Simulation summary

LDA run on orthorhombic Br₂Cl₃INa₂S [Fmm2] (remark: doubtful: it relaxed to a cell whose proportions differ from the given one's by over 8%) finished: unit cell volume = 944.7 Å³, number of formula units Z = 4
r2SCAN+rVV10 run on tetragonal vanadyl arsenate [P4/n] finished: unit cell volume = 160.3 Å³, number of atoms in the cell = 14
PET-MAD-S 1.6 (machine-learned potential) run on Zn6S4SeTe [P3m1] finished: unit cell volume = 258.0 Å³, number of formula units Z = 1
GGA-PBEsol run on body-centered tetragonal indium finished: volume of the conventional unit cell (2 atoms) = 50.51 Å³, volume per atom = 25.25 Å³